First-principles data

[DFT (r2SCAN)] Heusler Au₂MnAl: plasma energy ħω_p = 7.69 eV, root-mean-square Fermi velocity = 10.1 ×10⁵ m/s, ρ0 × λ = 9.07 ×10⁻¹⁶ Ω m², degree of spin polarization of the current = 29 %
[r2SCAN+rVV10] As3 Bi1 La4 in No. 47: plasma energy ħω_p = 0.60 eV, root-mean-square Fermi velocity = 3.19 ×10⁵ m/s, ρ0 × λ = 476 ×10⁻¹⁶ Ω m², smallest intraband plasma frequency = 0.56 eV, largest principal plasma frequency = 0.65 eV, resistivity × MFP along the best axis = 433 ×10⁻¹⁶ Ω m²
[DFT (r2SCAN)] Ag9Au2Zn in P4/mmm: plasma energy ħω_p = 7.59 eV, root-mean-square Fermi velocity = 12.1 ×10⁵ m/s, ρ0 × λ = 10.7 ×10⁻¹⁶ Ω m², smallest intraband plasma frequency = 7.55 eV, largest principal plasma frequency = 7.61 eV, resistivity × MFP along the best axis = 10.5 ×10⁻¹⁶ Ω m²
[DFT (r2SCAN)] C1 Cr2 Ga1 in No. 160: plasma energy ħω_p = 1.94 eV, root-mean-square Fermi velocity = 1.94 ×10⁵ m/s, ρ0 × λ = 27.6 ×10⁻¹⁶ Ω m², smallest intraband plasma frequency = 1.34 eV, largest principal plasma frequency = 2.18 eV, resistivity × MFP along the best axis = 22.8 ×10⁻¹⁶ Ω m²